Computed values

| Crystal | Space group | Case | Theory | Remark | Result | experiment |
|---|---|---|---|---|---|---|
| CsHHfF6 | P1 | on the lattice of TlHHfF6 | DFT-PBEsol | - | lowest zone-center optical phonon frequency (negative if imaginary) 34.05 cm-1 | - |
| tetragonal AgCaRhY | P4mm, no. 99 | - | DFT-r2SCAN | - | shortest Y–Rh bond length 2.87 Å; shortest Ca–Rh bond length 3.09 Å; shortest Y–Ag bond length 3.13 Å | - |
| trigonal GeI₆ScTl | P312, no. 149 | - | PET-MAD-S 1.6 (machine-learned potential) | - | lowest zone-center optical phonon frequency (negative if imaginary) 19.95 cm-1 | - |
| orthorhombic Al₂GaGe₂PdSc₃ | Amm2, no. 38 | - | DFT-r2SCAN | - | Re ε_r at 633 nm wavelength 8.3; imaginary part of the relative permittivity at 633 nm 22 | - |
| monoclinic S₂Sn | P2₁/c, no. 14 | - | r²SCAN+rVV10 | - | lowest zone-center optical phonon frequency (negative if imaginary) 17.14 cm-1 | - |
| monoclinic Ag₂Pt₃Se₈ | C2/m, no. 12 | - | DFT-r2SCAN | - | DOS at E_F with SOC 0.42 per eV per atom | - |
| triclinic P₄RuSi₄ | P1, no. 1 | - | r²SCAN shifted to the HSE06 gap | - | static refractive index n(0) 3.53; high-frequency dielectric constant ε_∞ 12.5; index of refraction at 589 nm 3.99; double refraction at long wavelengths 0.090; optical birefringence at 589 nm 0.135; direct absorption onset at α = 1 μm⁻¹ 2.54 eV | - |
| Pt₂Si/GaP(110) | - | - | r²SCAN with HSE06 band edges | this method failed a lab check: a barrier's change between two contacts on one III–V crystal; this method failed a lab check: a barrier's change between two nitrides or other such compounds on Si or Ge | electron barrier height 1.33 eV; hole barrier height 0.90 eV | - |
| monoclinic B₂Cl₈Pb | C2/c, no. 15 | - | r²SCAN+rVV10 | - | formation energy relative to the convex hull 38 meV per atom; cohesive energy of the solid 3.60 eV per atom; ρ 3.19 g/cm3; formation energy per atom including spin-orbit coupling -1.184 eV per atom | - |
| trigonal Al₂₃O₇ | P3m1, no. 156 | - | r²SCAN+rVV10 | - | degree of flatness of the equilibrium particle shape 1.36; area fraction of the dominant facet family in the Wulff shape 41 %; weighted surface energy γ̄ (Wulff shape) 1.22 J/m^2; formation energy ΔE_f for a 5 nm crystallite -1.087 eV per atom; equilibrium morphology sphericity 0.85 | - |
| monoclinic F₈Sc₂Sr | C2/m, no. 12 | point defect v_F, 4i, frac. coords. 0.39 0 0.22, growth conditions minimizing the defect's E_form | r²SCAN with HSE06 band edges | - | formation energy for E_F in the middle of the band gap -2.48 eV | - |
| orthorhombic Co₃Ge | Cmcm, no. 63 | non-spin-polarized | mBEEF | - | average volume per atom 10.7 Å3/atom | - |
| (103)-oriented tetragonal Fe₂Si₂Tb surface | I4/mmm, no. 139 | Fe termination above Si | DFT-r2SCAN | - | vertical relaxation of surface iron (negative towards the centre of the slab) -0.38 Å | - |
| VNbMo4 | P-3m1 | - | DFT-PBEsol | - | second-order elastic constant C44 119.5 GPa; Voigt-Reuss-Hill Poisson ratio ν_VRH 0.320; longitudinal acoustic velocity (polycrystalline average) 6.357 km s⁻¹; isotropic aggregate V_S 3.271 km s⁻¹; Debye temperature derived from elastic moduli 439.9 K | - |
| tetragonal AuMg₃Pd₂ | P4/mmm, no. 123 | - | DFT-r2SCAN | - | V_zz(Pd) 1.55 ×10²¹ V/m²; EFG asymmetry parameter η at the Pd site 0.00; absolute value of the nuclear quadrupole coupling constant of palladium 24.8 MHz; highest nuclear quadrupole resonance frequency of palladium 7.43 MHz | - |
| K2LiAs | R3m | - | DFT-HSE06 | - | calculated VBM–CBM gap 0.80 eV | - |
| monoclinic ordered PtSe₀.₅S₁.₅ | C2/m, no. 12 | - | r²SCAN+rVV10 | - | elastic constant C44 34.3 GPa; elastic constant C55 41.6 GPa; elastic constant C66 31.9 GPa; elastic constant C15 -29.0 GPa; elastic constant C25 -19.2 GPa; elastic constant C35 -38.5 GPa | - |
| rhombohedral O₂RbY | R3̄m, no. 166 | point defect C_O | r²SCAN with HSE06 band edges | further charges may be stable | no-phonon line energy for electron trapping by the defect in charge state +1 3.06 eV; relaxation energy for electron capture in charge state +1 0.82 eV; average phonon energy ⟨ħω⟩ for electron trapping at a defect of charge +1 47 meV; lower limit of the Huang-Rhys parameter for electron capture at q = +1 17.6; classical energy barrier to non-radiative electron capture by the defect in charge state +1 1.53 eV; emission peak energy for radiative electron capture in charge state +1 2.24 eV | - |
| orthorhombic As₃Ni₅Sr | Cmcm, no. 63 | gap: HSE06 | Meep, on r²SCAN | - | reticle-induced offset in best focus between two pitches 6.1 nm; photomask dense-line image contrast 98.5 % | - |
| orthorhombic BeF₄Rb₂ | Pnma, no. 62 | - | DFT-r2SCAN | - | band center of the strongest IR absorption 809 cm-1; maximum IR mode intensity 472 km/mol; total infrared intensity 1790 km/mol; max. polar LO freq. 884 cm-1 | - |
| NaCl-type IRb | - | - | r²SCAN+D3 | - | polycrystalline shear modulus G 5.84 GPa; E (polycrystalline average) 15.1 GPa; isotropic Poisson's ratio 0.292; second-order elastic constant C11 31.5 GPa; second-order elastic constant C12 2.4 GPa; second-order elastic constant C13 2.4 GPa | shear modulus 5 GPa, Young's modulus 13 GPa (polycrystal, 298 K), Poisson's ratio 0.304 (NaCl structure, polycrystal, 298 K, Voigt-Reuss-Hill average of single-crystal constants, from single-crystal elastic constants), C11 25.6 GPa (rock-salt, single crystal, 300 K), C12 3.776 GPa (NaCl type, single crystal, 298 K, adiabatic) |
| cubic LaTe₈Y₆ | Fm3̄m, no. 225 | - | r²SCAN+rVV10 | - | ε″ (interband, 0.5 eV) 16; ε″ (interband, 0.75 eV) 4.4; ε″ (interband, 1 eV) 2.0; ε″ (interband, 1.25 eV) 1.4; ε″ (interband, 1.5 eV) 1.6; ε″ (interband, 2 eV) 1.9 | - |
| rhombohedral CuNi | R3̄m, no. 166 | - | DFT-r2SCAN | - | CIELAB lightness L* 85; CIE 1976 a* coordinate 2; b* (CIELAB color) 3; C*_ab 4 | - |
| rhombohedral C₂CoKO₆ | R3̄, no. 148 | - | r²SCAN+U | - | calculated VBM–CBM gap 2.71 eV | - |
| tetragonal GeRu₂SiY | I4mm, no. 107 | biaxial ε_∥ = +1%, (001) plane | DFT-r2SCAN | - | lowest zone-center optical phonon frequency (negative if imaginary) 125.2 cm-1 | - |
| tetragonal F₆InLiMn | P4₂nm, no. 102 | - | r²SCAN+U | - | saturation magnetization 0.52 T | - |
| BaZn(CO3)2 | R-3 | (10-14) surface, ending in O over O and CO | DFT-r2SCAN | - | vertical relaxation of surface oxygen (negative towards the centre of the slab) -0.13 Å | - |
| tetragonal BaP₂Si | I4̄2d, no. 122 | - | r²SCAN+rVV10 | - | formation energy relative to the convex hull 38 meV per atom; cohesive energy of the solid 4.39 eV per atom; ρ 3.87 g/cm3 | - |
| MgZn5S6 | C222 | - | DFT-PBEsol | - | ρ 3.807 g/cm3; average nearest-neighbour interatomic distance 2.333 Å; unit-cell parameter a 5.406 Å; unit cell dimension b 16.22 Å; c-axis lattice parameter 5.407 Å; average nearest-neighbor distance at the 4-coordinate Zn site 2.326 Å | - |
| monoclinic AgAu₂PdSn₆ | P2₁/c, no. 14 | - | DFT-r2SCAN | - | D(E_F) 0.39 per eV per atom | - |
| Sr2IrH5 | I4mm | +2.4% uniaxial strain along [001] | PBEsol+D3(BJ) | without LO-TO splitting | highest phonon wavenumber at q = 0 (without LO–TO splitting) 1957 cm-1 | - |
| orthorhombic Ba₂S₄Si | Ama2, no. 40 | - | DFT-HSE06 | - | calculated minimum direct energy gap 4.329 eV | - |